Calculated properties

## SrPbHf2O6 (strontium lead hafnium oxide) in Pmma, orthorhombic, Pmma site ordering, fraction of unlike pairs = 67%
WC results
remark: doubtful: it includes the strain energy of another functional's geometry
total-energy difference E − E(ordered Imm2): 0.479 meV/atom